First-principles data

triclinic AgAuBaO₄Sr (P1̄) | hybrid DFT (HSE06) | mixing energy relative to Sr₂AgAuO₄ and Ba₂AgAuO₄ in the C2/m structure 2.558 meV atom⁻¹